Simulation summary

Q: What does r2SCAN+SOC give for a Se-for-Te substitution (Se_{Te}) in Sc2AsTe in R-3m, #166 (substitution level 1/7)?
A: The density of states within about 0.4 eV of the Fermi level is 0.448 states/eV per atom.

Q: What does GGA-PBEsol give for Mg3Pb4S7 in R-3m, #166 (at p = 1.5 GPa)?
A: The density of states within about 0.4 eV of the Fermi level is 0.050 states/eV per atom.

Q: What does r²SCAN give for a Ni-for-Co substitution (Ni_{Co}) (site 1 of 7) in Co7Ag5Cu2 in P3m1, #156 (Ni doping level: 14.3%)?
A: The density of states within about 0.4 eV of the Fermi level is 0.615 states/eV per atom, the spin polarisation near the Fermi level is -55.37 %, the net spin moment of the cell is 11.97 μB and the largest spin moment on one atom is 2.038 μB.

Q: What does MS1 give for MoNi3Cu4 in P-4m2?
A: The density of states within about 0.4 eV of the Fermi level is 0.838 states/eV per atom, the spin polarisation near the Fermi level is 11.42 % and the largest spin moment on one atom is 0.586 μB.

Task: estimate the r²SCAN result for HfSc2Cu3Al6 in C2/m, #12.
Answer: density of states within about 0.4 eV of the Fermi level 0.419 states/eV per atom, highest zone-centre vibration of the computed cell 385.4 cm⁻¹ and energy of mixing from HfCuAl2 and ScCuAl2 in the P4/mmm structure -4.142 meV/atom

Q: What does optB88-vdW give for C15 TiCo2?
A: The density of states within about 0.4 eV of the Fermi level is 1.396 states/eV per atom.

Q: What does rVV10 give for the neutral H interstitial (H_{i}) in palladium monotelluride (PdTe) in R-3m, #166 (28-atom supercell)?
A: The density of states within about 0.4 eV of the Fermi level is 0.552 states/eV per atom.

Task: estimate the r2SCAN+D3(BJ)-ATM result for SrZn2In in R3m, #160.
Answer: density of states within about 0.4 eV of the Fermi level 0.436 states/eV per atom

Q: What does HSE give for ScZrTi2P2 in I4mm?
A: The density of states within about 0.4 eV of the Fermi level is 0.526 states/eV per atom.

Task: estimate the GGA-PBEsol result for a neutral vacancy on the Au sublattice (V_{Au}) (site 3 of 3) in La2Au4InGa3 in P-4m2, #115 (30-atom supercell).
Answer: density of states within about 0.4 eV of the Fermi level 0.571 states/eV per atom

Task: estimate the r²SCAN result for Y4HfCN4 in I4/m, #87.
Answer: density of states within about 0.4 eV of the Fermi level 0.086 states/eV per atom and energy of mixing from Y4HfN5 and Y4HfC5 in the I4/m structure -67.47 meV/atom

Task: estimate the GGA-PBEsol result for Rh3NiAl2 in P4/mmm, #123.
Answer: density of states within about 0.4 eV of the Fermi level 0.849 states/eV per atom, spin polarisation near the Fermi level -39.00 % and largest spin moment on one atom 0.778 μB